Simulation summary

When Ru2MgNd3 (space group P4/mmm) is calculated with DFT-PBE, the mean atomic volume is 24.7 Å³ per atom.
When WLa6O12 (space group R-3) is calculated with DFT-r2SCAN, the mean atomic volume is 16.0 Å³ per atom.
When Ti2Sc2O5Se2 (space group I4/mmm) is calculated with DFT-HSE06, the mean atomic volume is 15.8 Å³ per atom.
We ran r2SCAN+rVV10 on Cd2Cs6O5 (space group C2/m) and found that its mean atomic volume is 26.8 Å³ per atom.